Crystal & Symmetry & Case & Theory & Result & experiment \\
\hline
cristobalite-type GeO2 & P4_12_12, No. 92 & - & DFT (r2SCAN) & density ρ 3.94 g/cm³; energy relative to the most stable decomposition products 72 meV/atom; cohesive energy of the solid 4.93 eV/atom & GeO2 (rutile, P42/mnm): cohesive energy = 340.9 kcal/mol; GeO2 (α): density = 6.239 g/cm³ \\
Sr7W4O19 & C2/m, No. 12 & - & DFT (r2SCAN) & C44 49.0 GPa; C55 70.0 GPa; C66 27.1 GPa; C15 -4.9 GPa; C25 -9.8 GPa; C35 4.5 GPa & - \\
Ba2Al4Si3Sn & P-4m2 & - & SG4 & ΔH_f -0.3 eV/atom & - \\
HfTiO4 & I4_1md, No. 109 & - & RPA@r²SCAN & excess enthalpy over a mechanical mixture of P42/mnm TiO2 and P42/mnm HfO2 24.32 meV/atom & - \\
CH4N3Rb & Pnma, No. 62 & - & r²SCAN+rVV10 & mean Rb on-site force constant 38 N/m; mean C on-site force constant 846 N/m; mean N on-site force constant 643 N/m; mean H on-site force constant 255 N/m & - \\
Ni2Te & P6_3/mmc, No. 194 & - & AM05 & near-Fermi-level density of states (DOS, window half-width ≈ 0.2 eV) 0.819 states/eV per atom & - \\
VRh4Zn3 & Pmmm, No. 47 & - & DFT (r2SCAN) & C11 254 GPa; C12 171 GPa; C13 188 GPa; C22 302 GPa; C23 126 GPa; C33 300 GPa & - \\
BaAgScS3 & Pnma & La on Ba's site & r²SCAN with HSE06 band edges & (+1/0) defect level above the top of the valence band 1.84 eV; (+1/0) defect level below the bottom of the conduction band 0.04 eV & - \\